Simulation summary

Crystal, Symmetry, Case, Functional, Remark, Result, experiment
CdAsP, Pna21, temperature: 300, Boltzmann equation in r2SCAN, -, "average κ_L (r2SCAN, 300 K) 6.15 W/(m·K); lowest principal lattice thermal conductivity at room temperature from the phonon Boltzmann equation with r2SCAN force constants 5.44 W/(m·K); ratio of κ_L in the most conductive direction to that in the least conductive at room temperature (Boltzmann transport, r²SCAN) 1.20; mean relative phonon linewidth at room temperature (BTE, r2SCAN) 1.28 %; fraction of the phonon thermal conductivity carried by interband tunneling at room temperature (r2SCAN BTE) 0.94 %", -
Rb2O (rubidium oxide), R-3m, -, DFT-PBEsol, -, cell length a 4.171 Å; c lattice constant 37.72 Å; density ρ 3.278 g/cm³; average nearest-neighbour interatomic distance 2.727 Å, "Rb2O (fluorite, Fm-3m): density 4.05 g/cm³ (X-ray)"
AlAuYLi, F-43m, -, r2SCAN shifted to the HSE06 gap, -, α at 589 nm (direct transitions only) 56 per μm; maximum theoretical PV efficiency for a 0.5-micrometer-thick absorber (direct absorption only) 4.4 %, -
SrCuN, P42/mmc, -, DFT-HSE06, -, calculated bandgap 0.62 eV, -
CuCa2P, P2_1/m, -, DFT-r2SCAN, -, ΔE_hull 106 meV/atom; cohesive energy 3.64 eV/atom; density ρ 3.27 g/cm³, -
PtO2(100) deposited on Ba2ZnAs2(010), -, -, r2SCAN+rVV10 with HSE06 band edges, -, valence-band edge of PtO2 above that of Ba2ZnAs2 -0.80 eV; conduction-band edge of PtO2 above that of Ba2ZnAs2 0.20 eV, -
LiCa6LaTi8O24, Pm, -, PBE0, -, net magnetization 0.00 μB/atom, -
ordered In0.5Ga0.5N, Pmc2_1, Si_Ga center, DFT-HSE06, further charges may be stable, (+/0) thermodynamic transition level above the valence band edge 1.57 eV; (+/0) thermodynamic transition level below the conduction band edge 0.01 eV, -
(100)-oriented zircon-type ytterbium orthovanadate surface, -, "O-terminated, with YbVO2 beneath", DFT-r2SCAN, -, direction-averaged surface stress (tensile positive) 1.4 N/m, -
Ti6FeRu, I4/mmm, -, DFT-r2SCAN, -, logarithmic volume derivative of the magnetic moment 5.24; bulk modulus −V(∂P/∂V) 138 GPa, -
MnSb2O6Se, C2/c, -, r2SCAN+U, -, Mn-site V_zz -10.5 ×10²¹ V/m²; (V_xx − V_yy)/V_zz at the Mn site 0.94; magnitude of C_Q(Mn) 84.0 MHz; highest nuclear quadrupole resonance frequency of manganese 22.4 MHz; Sb-site V_zz -33.9 ×10²¹ V/m²; (V_xx − V_yy)/V_zz at the Sb site 0.26, -
NbPd3(112)/ScAlN2(010) [wurtzite (10-10)] stack, -, -, r2SCAN+rVV10, this method failed a lab check: work of separation, work per unit area to separate the interface into two free surfaces 2.89 J/m², -
InPd4Se8, F-43m, -, DFT-r2SCAN, -, In-site V_zz 0.00 ×10²¹ V/m², -
In4Ba7, P-6m2, -, DFT-r2SCAN, -, average Bader volume of Ba 38.5 Å3; average Bader volume of In 57.6 Å3, -
Fe2TaSc, P4/mmm, -, DFT-r2SCAN, -, electronic density of states at the Fermi level N(E_F) 0.30 per eV per atom, -
In12La3Ca, P4/mmm, "In_La^{0} center (site 2 of 2), 32-atom cell", SOGGA11, -, density of electronic states g(E) within roughly 0.4 eV on either side of the Fermi level 0.472 states/eV per atom, -
CuY3GeS7, P6_3, "N_S center, site 2b at 1/3 2/3 0.79", r2SCAN with HSE06 band edges, further charges may be stable, full width at half maximum of the emission band at room temperature for electron capture at charge 0 0.34 eV, -
WSi2N4 monolayer/Al(100) interface, -, -, r2SCAN+rVV10 with HSE06 band edges, "this method failed a lab check: a barrier's change between two contacts, against spectra", Schottky barrier height for electrons 1.248 eV; Schottky barrier height for holes 1.446 eV, -
(110)-oriented BiSrBS4 surface, C2/m, 11.2 Å film, HSE12, -, surface ionization energy 6.22 eV, -
MnSrLi2Cl6, R3, -, DFT-HSE06, -, calculated minimum vertical gap between the valence and conduction bands 5.95 eV, -
CsTaCl6 (cesium hexachlorotantalate), C2/c, -, r2SCAN+rVV10, -, electron density-of-states effective mass 5.3 mₑ; effective DOS N_c (T = 300 K) 3e+20 per cm³; energy of the next conduction band above the lowest one 0.00 eV; effective mass (holes) 8.1 mₑ; DOS effective mass m*_DOS (holes) 13 mₑ; valence-band effective DOS at room temperature 1.1e+21 per cm³, -
Ruddlesden–Popper In2La2BaO7, -, V_La center, DFT-HSE06, -, (+/0) thermodynamic transition level above the valence band edge 0.55 eV; (+/0) thermodynamic transition level below the conduction band edge 3.54 eV, -
ordered Mg0.5Zn0.5Hf2, P4/mmm, -, DFT-r2SCAN, -, mean Bader charge on magnesium atoms 1.23 e; mean Bader charge on zinc atoms -1.17 e, -
cation-ordered rock-salt lithium orthoniobate, -, -, GW (G0W0 from r2SCAN), -, calculated minimum vertical gap between the valence and conduction bands 6.44 eV; QP renormalization factor Z_VBM 0.77; quasiparticle renormalization factor Z at the CBM 0.81; calculated band gap with SOC 6.41 eV; calculated spin-orbit-corrected direct band-gap energy 6.43 eV, -
Zn3Fe2Ge, P6_3/mmc, -, PBEsol+DMFT, -, calculated bandgap 0.00 eV, -
Al5PdSr, P4/mmm, -, DFT-r2SCAN, -, distance between the nearest palladium and aluminum atoms 2.59 Å; NN Al–Al separation 2.74 Å; distance between the nearest strontium and aluminum atoms 3.08 Å, -
La3Al2Sn2, Immm, -, DFT-r2SCAN, -, (ρλ)_max (worst transport axis) 205 ×10⁻¹⁶ Ω m², -
Pt4Ru2W, C2/m, -, DFT-r2SCAN, -, electronic density of states at the Fermi level N(E_F) 0.96 per eV per atom, -
Ga4Sm9, I4/m, -, DFT-r2SCAN, -, ω_p 1.84 eV; root-mean-square Fermi velocity 2.20 ×10⁵ m/s; resistivity–mean free path product (ρλ) 34.8 ×10⁻¹⁶ Ω m²; smallest principal plasma frequency 1.42 eV; largest intraband plasma frequency 2.01 eV; electrical resistivity times electron mean free path (ρ·λ) for transport along the best axis 29.5 ×10⁻¹⁶ Ω m², -
ReNa2Rb3O6, C2/m, -, DFT-r2SCAN, -, electron density-of-states effective mass 4.4 mₑ; effective DOS N_c (T = 300 K) 2.3e+20 per cm³; energy of the next conduction band above the lowest one 0.23 eV; effective mass (holes) 6.1 mₑ; DOS effective mass m*_DOS (holes) 12 mₑ; valence-band effective DOS at room temperature 1e+21 per cm³, -
In13Pt9Ba4, P-6m2, -, DFT-r2SCAN, -, ω_p 3.35 eV; root-mean-square Fermi velocity 4.78 ×10⁵ m/s; resistivity–mean free path product (ρλ) 22.4 ×10⁻¹⁶ Ω m²; smallest principal plasma frequency 1.93 eV; largest intraband plasma frequency 5.12 eV; electrical resistivity times electron mean free path (ρ·λ) for transport along the best axis 10.0 ×10⁻¹⁶ Ω m², -
ordered In0.75Ga0.25P0.75Sb0.25, Pmm2, -, MACE-MPA-0 (machine-learned potential), -, wavenumber of the lowest-lying optical phonon at the Brillouin zone centre (negative if imaginary) 45.25 cm⁻¹, -